Fe2AuAl3 (space group P4/mmm) by r2SCAN → ħω_p (intraband, unscreened) 3.53 eV, minimum principal-axis bare plasma energy ħω_p,min 2.08 eV, energy of the lowest plasmon mode 18.88 eV, −ε_1/ε_2 at 633 nm 0.18, α_s (opaque sample) 44 %, luminous transmittance of a 10 nm thick film 30 %
AsLa₅NSb₂ (space group P4/mmm, tetragonal) by r2SCAN+rVV10 → ħω_p (intraband, unscreened) 2.91 eV, minimum principal-axis bare plasma energy ħω_p,min 1.52 eV, energy of the lowest plasmon mode 12.21 eV, α_s (opaque sample) 62 %, luminous transmittance of a 10 nm thick film 44 %, width of the photon-energy range with hyperbolic dispersion 0.00 eV
Ag₂AuCa₂ (space group C2/m, monoclinic) by r2SCAN → ħω_p (intraband, unscreened) 3.89 eV, minimum principal-axis bare plasma energy ħω_p,min 3.78 eV, energy of the lowest plasmon mode 8.97 eV, −ε_1/ε_2 at 633 nm 0.57, α_s (opaque sample) 34 %, luminous transmittance of a 10 nm thick film 36 %
GaIn₁₄Zn (space group Cmmm, orthorhombic) by r2SCAN → ħω_p (intraband, unscreened) 9.28 eV, minimum principal-axis bare plasma energy ħω_p,min 8.89 eV, energy of the lowest plasmon mode 11.20 eV, −ε_1/ε_2 at 633 nm 2.7, α_s (opaque sample) 9 %, luminous transmittance of a 10 nm thick film 14 %
Pt₅SbZr (space group P4/mmm, tetragonal) by r2SCAN → ħω_p (intraband, unscreened) 3.16 eV, minimum principal-axis bare plasma energy ħω_p,min 3.05 eV, α_s (opaque sample) 41 %, luminous transmittance of a 10 nm thick film 10 %, interband ε_2 averaged over 800–2500 nm 36
B₇NiTa₃ (space group Cmcm, orthorhombic) by r2SCAN → ħω_p (intraband, unscreened) 3.99 eV, minimum principal-axis bare plasma energy ħω_p,min 3.65 eV, energy of the lowest plasmon mode 23.76 eV, α_s (opaque sample) 40 %, luminous transmittance of a 10 nm thick film 18 %, width of the photon-energy range with hyperbolic dispersion 0.00 eV
MgZr2Pd2Zn2 (space group C2/m) by r2SCAN → ħω_p (intraband, unscreened) 3.61 eV, minimum principal-axis bare plasma energy ħω_p,min 3.25 eV, energy of the lowest plasmon mode 13.25 eV, −ε_1/ε_2 at 633 nm 0.26, α_s (opaque sample) 41 %, luminous transmittance of a 10 nm thick film 28 %
Bi₂Sc₃Te (space group C2/m, monoclinic) by r2SCAN+rVV10 → ħω_p (intraband, unscreened) 3.53 eV, energy of the lowest plasmon mode 15.83 eV, α_s (opaque sample) 58 %, luminous transmittance of a 10 nm thick film 33 %, width of the photon-energy range with hyperbolic dispersion 0.00 eV, interband ε_2 averaged over 800–2500 nm 8.2
Cu4ZnSi (space group Cmcm) by r2SCAN → ħω_p (intraband, unscreened) 6.86 eV, minimum principal-axis bare plasma energy ħω_p,min 5.84 eV, energy of the lowest plasmon mode 15.73 eV, −ε_1/ε_2 at 633 nm 1.1, α_s (opaque sample) 24 %, luminous transmittance of a 10 nm thick film 31 %
BaAu4Al8Si (space group I4/mmm) by r2SCAN → ħω_p (intraband, unscreened) 4.04 eV, minimum principal-axis bare plasma energy ħω_p,min 2.35 eV, energy of the lowest plasmon mode 14.34 eV, −ε_1/ε_2 at 633 nm 0.01, α_s (opaque sample) 40 %, luminous transmittance of a 10 nm thick film 40 %
Cr₃NRh (space group Pm3̄m, cubic) by r2SCAN → ħω_p (intraband, unscreened) 3.24 eV, energy of the lowest plasmon mode 11.32 eV, −ε_1/ε_2 at 633 nm 0.11, α_s (opaque sample) 41 %, luminous transmittance of a 10 nm thick film 22 %, interband ε_2 averaged over 800–2500 nm 36
Ge₃La₂MgPd₄ (space group P4̄m2, tetragonal) by r2SCAN → ħω_p (intraband, unscreened) 3.68 eV, minimum principal-axis bare plasma energy ħω_p,min 2.55 eV, energy of the lowest plasmon mode 12.79 eV, −ε_1/ε_2 at 633 nm 0.07, α_s (opaque sample) 42 %, luminous transmittance of a 10 nm thick film 34 %
NiZnZr₄ (space group I422, tetragonal) by r2SCAN → ħω_p (intraband, unscreened) 3.32 eV, minimum principal-axis bare plasma energy ħω_p,min 3.09 eV, energy of the lowest plasmon mode 16.48 eV, −ε_1/ε_2 at 633 nm 0.43, α_s (opaque sample) 34 %, luminous transmittance of a 10 nm thick film 26 %
Rh₃Zn₂Zr₃ (space group P6₃/mcm, hexagonal) by r2SCAN → ħω_p (intraband, unscreened) 3.91 eV, minimum principal-axis bare plasma energy ħω_p,min 3.19 eV, energy of the lowest plasmon mode 14.66 eV, −ε_1/ε_2 at 633 nm 0.15, α_s (opaque sample) 36 %, luminous transmittance of a 10 nm thick film 22 %
PdTcZr₂ (space group Fm3̄m, cubic) by r2SCAN → ħω_p (intraband, unscreened) 5.25 eV, energy of the lowest plasmon mode 11.22 eV, −ε_1/ε_2 at 633 nm 0.12, α_s (opaque sample) 40 %, luminous transmittance of a 10 nm thick film 24 %, interband ε_2 averaged over 800–2500 nm 37
Cu₅MgZn₂ (space group Immm, orthorhombic) by r2SCAN → ħω_p (intraband, unscreened) 7.81 eV, minimum principal-axis bare plasma energy ħω_p,min 7.61 eV, energy of the lowest plasmon mode 12.32 eV, −ε_1/ε_2 at 633 nm 1.4, α_s (opaque sample) 21 %, luminous transmittance of a 10 nm thick film 31 %
Pt₃RhSi₄Y₂ (space group P4̄m2, tetragonal) by r2SCAN → ħω_p (intraband, unscreened) 4.39 eV, minimum principal-axis bare plasma energy ħω_p,min 3.70 eV, energy of the lowest plasmon mode 18.86 eV, −ε_1/ε_2 at 633 nm 0.04, α_s (opaque sample) 47 %, luminous transmittance of a 10 nm thick film 34 %
Ca₂Ge₄Ir₃Zn (space group P4̄m2, tetragonal) by r2SCAN → ħω_p (intraband, unscreened) 4.40 eV, minimum principal-axis bare plasma energy ħω_p,min 2.92 eV, energy of the lowest plasmon mode 16.86 eV, −ε_1/ε_2 at 633 nm 1.1, α_s (opaque sample) 35 %, luminous transmittance of a 10 nm thick film 41 %
Ga₂SnSr (space group Pnma, orthorhombic) by r2SCAN → ħω_p (intraband, unscreened) 2.75 eV, minimum principal-axis bare plasma energy ħω_p,min 1.68 eV, energy of the lowest plasmon mode 12.26 eV, −ε_1/ε_2 at 633 nm 0.14, α_s (opaque sample) 39 %, luminous transmittance of a 10 nm thick film 20 %
La₃Sn₂Zn₃ (space group Cmcm, orthorhombic) by r2SCAN → ħω_p (intraband, unscreened) 1.90 eV, minimum principal-axis bare plasma energy ħω_p,min 1.47 eV, energy of the lowest plasmon mode 12.27 eV, α_s (opaque sample) 50 %, luminous transmittance of a 10 nm thick film 28 %, width of the photon-energy range with hyperbolic dispersion 0.00 eV
BaIn₉Rh₂ (space group P6/mmm, hexagonal) by r2SCAN → ħω_p (intraband, unscreened) 2.92 eV, minimum principal-axis bare plasma energy ħω_p,min 2.61 eV, energy of the lowest plasmon mode 11.92 eV, −ε_1/ε_2 at 633 nm 0.25, α_s (opaque sample) 36 %, luminous transmittance of a 10 nm thick film 17 %
SSc₂Zr (space group R3m, rhombohedral) by r2SCAN → ħω_p (intraband, unscreened) 2.97 eV, minimum principal-axis bare plasma energy ħω_p,min 2.85 eV, energy of the lowest plasmon mode 17.04 eV, −ε_1/ε_2 at 633 nm 0.02, α_s (opaque sample) 47 %, luminous transmittance of a 10 nm thick film 29 %
IrRhSiZn (space group F4̄3m, cubic) by r2SCAN → ħω_p (intraband, unscreened) 5.13 eV, energy of the lowest plasmon mode 20.26 eV, α_s (opaque sample) 47 %, luminous transmittance of a 10 nm thick film 28 %, interband ε_2 averaged over 800–2500 nm 21
Bi₅Ca₅Zn₂ (space group C2/m, monoclinic) by r2SCAN+rVV10 → ħω_p (intraband, unscreened) 2.32 eV, minimum principal-axis bare plasma energy ħω_p,min 1.55 eV, energy of the lowest plasmon mode 11.94 eV, α_s (opaque sample) 53 %, luminous transmittance of a 10 nm thick film 24 %, width of the photon-energy range with hyperbolic dispersion 0.00 eV
Ba₂CaSe₄Y (space group P2/m, monoclinic) by r2SCAN+rVV10 → ħω_p (intraband, unscreened) 3.22 eV, minimum principal-axis bare plasma energy ħω_p,min 3.06 eV, energy of the lowest plasmon mode 1.39 eV, onset of interband transitions 0.67 eV, above-plasmon transparency window width 1.88 eV, α_s (opaque sample) 70 %
Al₁₅Ca₂Mg₂ (space group R3̄m, rhombohedral) by r2SCAN → ħω_p (intraband, unscreened) 5.47 eV, minimum principal-axis bare plasma energy ħω_p,min 5.17 eV, energy of the lowest plasmon mode 14.09 eV, −ε_1/ε_2 at 633 nm 0.93, α_s (opaque sample) 19 %, luminous transmittance of a 10 nm thick film 11 %
CuGe₂IrSr (space group I4̄m2, tetragonal) by r2SCAN → ħω_p (intraband, unscreened) 4.95 eV, minimum principal-axis bare plasma energy ħω_p,min 4.79 eV, energy of the lowest plasmon mode 14.84 eV, −ε_1/ε_2 at 633 nm 0.34, α_s (opaque sample) 44 %, luminous transmittance of a 10 nm thick film 50 %
AlRu₂Sb (space group Fm3̄m, cubic) by r2SCAN → ħω_p (intraband, unscreened) 3.60 eV, energy of the lowest plasmon mode 20.60 eV, α_s (opaque sample) 49 %, luminous transmittance of a 10 nm thick film 26 %, interband ε_2 averaged over 800–2500 nm 25
Ti2InC (space group R3m) by r2SCAN → ħω_p (intraband, unscreened) 3.49 eV, minimum principal-axis bare plasma energy ħω_p,min 1.46 eV, energy of the lowest plasmon mode 15.06 eV, α_s (opaque sample) 48 %, luminous transmittance of a 10 nm thick film 25 %, width of the photon-energy range with hyperbolic dispersion 0.04 eV
Au₄Ga₃SbSr₂ (space group P4̄m2, tetragonal) by r2SCAN → ħω_p (intraband, unscreened) 4.66 eV, minimum principal-axis bare plasma energy ħω_p,min 2.93 eV, energy of the lowest plasmon mode 12.28 eV, −ε_1/ε_2 at 633 nm 0.49, α_s (opaque sample) 35 %, luminous transmittance of a 10 nm thick film 30 %
Al₃Au₄Mg (space group I4/mmm, tetragonal) by r2SCAN → ħω_p (intraband, unscreened) 8.02 eV, minimum principal-axis bare plasma energy ħω_p,min 7.80 eV, energy of the lowest plasmon mode 15.65 eV, −ε_1/ε_2 at 633 nm 1.3, α_s (opaque sample) 17 %, luminous transmittance of a 10 nm thick film 17 %
Ba₂GeIn₃Zn₄ (space group P4̄m2, tetragonal) by r2SCAN → ħω_p (intraband, unscreened) 4.42 eV, minimum principal-axis bare plasma energy ħω_p,min 3.00 eV, energy of the lowest plasmon mode 10.78 eV, −ε_1/ε_2 at 633 nm 0.23, α_s (opaque sample) 38 %, luminous transmittance of a 10 nm thick film 28 %